At the r2SCAN level, Hf3Ag5 (P4/mmm, #123) shows a theoretical bandgap of 0.00 eV.
At the HSE06 level, Fr2LiGaF6 (P-3m1, #164) shows a theoretical bandgap of 8.21 eV.